Calculated properties

Task: estimate the HSE06 result for the In_Ga defect in a-InGaZnO4 (remark: this method failed its lab check; a learned potential made the glass; only 2 of 6 sites gave a value).
Answer: standard deviation over sites of the transition level above valence band (0/-2) 0.02 eV